First-principles data

- Sr5CuO3(O2)3 (P2/m): r²SCAN+U+rVV10 cell volume V (Z = 1) 212.8 Å³
- BaRu2Sb2 (Fmmm): PBEsol (remark: doubtful: it relaxed to a cell whose proportions differ from the given one's by over 8%) unit-cell volume (20 atoms) 470.1 Å³, volume per atom 23.50 Å³
- AuBiSe2 (P3m1): MACE-MPA-0 (machine-learned potential) unit cell volume 131.8 Å³, number of atoms in the cell 4, volume per atom 32.94 Å³
- ZrSSe (Pnma, no. 62): PET-OMAD-S (machine-learned potential) unit cell volume 249.4 Å³, number of atoms in the cell 12
- BaTiV2O8 (P-3m1, no. 164): r2SCAN unit cell volume (Z = 1) 186.7 Å³
- Ti2NiSi6 (Immm, no. 71): SevenNet-l3i5 (machine-learned potential) (remark: doubtful: it relaxed to a cell whose proportions differ from the given one's by over 8%) cell volume 281.6 Å³, number of atoms in the cell 18, volume per atom 15.65 Å³
- Cs4ZnSnBi2Te2 (Pccm, no. 49): HSE06 unit cell volume 945.2 Å³, number of formula units Z 2, volume per atom 47.26 Å³
- Zr2InMg (P4/mmm, no. 123): PBEsol unit cell volume 86.15 Å³, number of formula units Z 1
- Zr2TiGeO8 (Imm2, no. 44): rigid-ion Morse (force field) unit cell volume 274.5 Å³, number of formula units Z 2
- Ta (Fm-3m, no. 225): PET-OMAD-S (machine-learned potential) unit-cell volume 72.66 Å³, number of atoms in the cell 4
- CaYb2Mg3Si3 (Amm2, no. 38): r2SCAN unit cell volume 394.9 Å³, number of formula units Z 2, volume per atom 21.94 Å³
- PdAu (C2/m): rVV10 volume of the conventional unit cell (Z = 4) 137.3 Å³, volume per atom 17.16 Å³